Calculated properties

TaPtTe4 in P2/m, No. 10 by r2SCAN+D3(BJ) → unit cell volume (6 atoms) 165.0 Å³
NiRh3Zn4 in P4/mmm, No. 123 by DFT-r2SCAN → volume of the conventional unit cell (Z = 1) 103.2 Å³, volume per atom 12.90 Å³
Mn2MoN4 in Fd-3m, No. 227 by DFT-r2SCAN → unit cell volume 590.8 Å³, number of formula units Z 8
NaCl-type MgSe by WC → cell volume V (Z = 4) 162.5 Å³
Y4CuAg3Se8 in P3m1, No. 156 by DFT-PBEsol → volume of the conventional unit cell (Z = 1) 391.3 Å³
SnCdZnTe3 in P3m1, No. 156 by DFT-PBEsol → cell volume V (6 atoms) 209.5 Å³
AgScMoO5 in Cccm by DFT-r2SCAN → unit cell volume (64 atoms) 1079 Å³
CaTiO3 in R-3 by DFT-HSE06 → volume of the conventional unit cell (hexagonal axes, 30 atoms) 361.8 Å³